Q: What does PET-OMat-S (machine-learned potential) give for ZrCuSiAs in P4/nmm?
A: The unit cell volume is 130.3 Å³, the number of formula units Z is 2 and the volume per atom is 16.29 Å³.

Q: What does r2SCAN+rVV10 give for yttrium oxyhydroxide (YO(OH)) in Pca2_1?
A: The unit-cell volume (16 atoms) is 169.9 Å³.

Q: What does GGA-PBEsol give for In3PSb2 in P3m1?
A: The unit cell volume is 188.6 Å³ and the number of formula units Z is 1.

Q: What does AM05 give for cadmium telluride (CdTe)?
A: The unit cell volume is 278.0 Å³, the number of atoms in the cell is 8 and the volume per atom is 34.75 Å³.

Task: estimate the HSE result for Lu4PdAuCu2 in Pm.
Answer: cell volume V (8 atoms) 171.7 Å³

Q: What does r²SCAN give for SrPdCu in Imma?
A: The cell volume V (12 atoms) is 233.3 Å³ and the volume per atom is 19.44 Å³.

Task: estimate the GGA-PBEsol result for Sr2NiRu3Ge4 in C222 (remark: doubtful: it relaxed to a cell whose proportions differ from the given one's by over 8%).
Answer: volume of the unit cell 367.4 Å³ and number of formula units Z 2

Task: estimate the r2SCAN+rVV10 result for LiY4Mg3 in Pmmm.
Answer: conventional cell volume 218.1 Å³ and number of formula units Z 1

Task: estimate the SevenNet-l3i5 (machine-learned potential) result for Sc3InN4 in C2/c.
Answer: volume of the conventional unit cell (32 atoms) 381.5 Å³

Q: What does r²SCAN give for Ta3W2N5 in P-6m2?
A: The unit cell volume is 105.4 Å³ and the number of atoms in the cell is 10.

Task: estimate the r²SCAN result for Li5AtCl4 in P3m1.
Answer: unit-cell volume 467.6 Å³ and number of formula units Z 2

Q: What does GGA-PBEsol give for CeSeH in P6_3/mmc?
A: The conventional cell volume is 105.0 Å³, the number of formula units Z is 2 and the volume per atom is 17.50 Å³.

Task: estimate the MACE-MPA-0 (machine-learned potential) result for Co3PtCu2 in Amm2.
Answer: conventional cell volume 145.9 Å³, number of formula units Z 2 and volume per atom 12.15 Å³

Task: estimate the r2SCAN+D3(BJ) result for sodium indate (NaInO2) in I-42d (remark: doubtful: it relaxed to a cell whose proportions differ from the given one's by over 8%).
Answer: unit-cell volume (16 atoms) 237.0 Å³

Q: What does r²SCAN give for Cs2Rb6K6Si4Te3F24 in I4mm?
A: The cell volume is 2013 Å³, the number of formula units Z is 2 and the volume per atom is 22.37 Å³.

Q: What does HSE give for NaTaMoO6 in C2/c?
A: The unit cell volume is 513.7 Å³, the number of atoms in the cell is 36 and the volume per atom is 14.27 Å³.

Q: What does r²SCAN give for Mg3Pd20Si6 in Fm-3m?
A: The unit-cell volume (Z = 4) is 1754 Å³ and the volume per atom is 15.12 Å³.

Q: What does SevenNet-0 (machine-learned potential) give for MnTe in Cmc21 (remark: doubtful)?
A: The conventional cell volume is 259.4 Å³ and the number of formula units Z is 4.

Task: estimate the PET-MAD-S 1.6+D3(BJ) (machine-learned potential) result for Fr4ZnSb2 in R-3m.
Answer: conventional cell volume (hexagonal axes, 21 atoms) 1120 Å³

Q: What does PET-OMat-S (machine-learned potential) give for YSn3 in P4/mmm?
A: The cell volume V (4 atoms) is 105.5 Å³.

Q: What does MACE-MPA-0 (machine-learned potential) give for Bi4P3Cl3 in Cm?
A: The conventional cell volume is 608.3 Å³ and the number of formula units Z is 2.

Task: estimate the HISS result for SrAuP in P-6m2.
Answer: unit-cell volume 206.7 Å³ and number of atoms in the cell 9

Q: What does PET-OMAD-S (machine-learned potential) give for CGeSi14 in P-42m?
A: The cell volume V is 298.5 Å³, the number of atoms in the cell is 16 and the volume per atom is 18.65 Å³.

Task: estimate the GGA-PBEsol result for GaBiO4 in Cmmm.
Answer: unit-cell volume 142.5 Å³, number of atoms in the cell 12 and volume per atom 11.88 Å³